r²SCAN gives La$_2$Ag$_4$Zn$_3$Ga [P$\bar{4}$m2] a bare Drude plasma energy of 3.94 eV, a minimum unscreened ħω_p over polarizations of 2.97 eV, an energy of the lowest-lying plasmon of 11.28 eV, a negative of the ratio of the real to the imaginary part of the permittivity at 633 nm of 0.89, a solar absorptance at zero transmittance of 29 % and a visible light transmittance of a 10 nm film of 33 %.
r²SCAN predicts that CaZrAs [P4/nmm] has a bare Drude plasma energy of 2.91 eV, a minimum unscreened ħω_p over polarizations of 0.59 eV, an energy of the lowest-lying plasmon of 15.95 eV, an onset of interband transitions of 0.57 eV, a solar absorptance at zero transmittance of 59 % and a visible light transmittance of a 10 nm film of 46 %.
r²SCAN gives CaMgAl$_3$ [I$\bar{4}$m2] a bare Drude plasma energy of 4.37 eV, a minimum unscreened ħω_p over polarizations of 3.00 eV, an energy of the lowest-lying plasmon of 12.78 eV, a solar absorptance at zero transmittance of 40 %, a visible light transmittance of a 10 nm film of 15 % and a spectral extent of optical hyperbolicity of 0.11 eV.
r²SCAN predicts that LaBi2O4Se [P4/mmm] has a bare Drude plasma energy of 2.02 eV, a minimum unscreened ħω_p over polarizations of 0.86 eV, an energy of the lowest-lying plasmon of 1.08 eV, a width of the transparent region above the plasmon frequency of 0.02 eV, a solar absorptance at zero transmittance of 77 % and a visible light transmittance of a 10 nm film of 83 %.
r²SCAN predicts that TiWRh$_6$ [P$\bar{6}$m2] has a bare Drude plasma energy of 5.03 eV, a minimum unscreened ħω_p over polarizations of 4.96 eV, an energy of the lowest-lying plasmon of 10.29 eV, a solar absorptance at zero transmittance of 36 %, a visible light transmittance of a 10 nm film of 7 % and a spectral extent of optical hyperbolicity of 0.00 eV.
r²SCAN gives La$_2$PdAuGe$_2$ [P$\bar{6}$m2] a bare Drude plasma energy of 3.07 eV, a minimum unscreened ħω_p over polarizations of 0.86 eV, an energy of the lowest-lying plasmon of 12.56 eV, a negative of the ratio of the real to the imaginary part of the permittivity at 633 nm of 0.37, a solar absorptance at zero transmittance of 47 % and a visible light transmittance of a 10 nm film of 49 %.
r²SCAN predicts that La$_7$Bi [Fm$\bar{3}$m] has a bare Drude plasma energy of 2.99 eV, an energy of the lowest-lying plasmon of 9.82 eV, a negative of the ratio of the real to the imaginary part of the permittivity at 633 nm of 0.70, a solar absorptance at zero transmittance of 27 %, a visible light transmittance of a 10 nm film of 24 % and a mean imaginary dielectric constant ε₂ due to interband transitions at wavelengths of 800 to 2500 nm of 71.
r²SCAN predicts that Ca$_2$Ir$_2$Al$_3$ [C2/m] has a bare Drude plasma energy of 3.57 eV, a minimum unscreened ħω_p over polarizations of 2.36 eV, an energy of the lowest-lying plasmon of 15.24 eV, a negative of the ratio of the real to the imaginary part of the permittivity at 633 nm of 0.39, a solar absorptance at zero transmittance of 44 % and a visible light transmittance of a 10 nm film of 39 %.